[r²SCAN+rVV10] Ti₃SbS₈ (R3̄m): absolute value of eQV_zz/h at the antimony nucleus = 49.1 MHz, highest zero-field quadrupole resonance frequency of the Sb nuclei = 14.7 MHz
[r²SCAN with HSE06 band edges] CaB₄O₇ (Pmn2₁), Dy_Ca, in the growth that favours it most (remark: further charges may be stable): formation energy ΔEf with the Fermi level at the center of the bandgap = 0.88 eV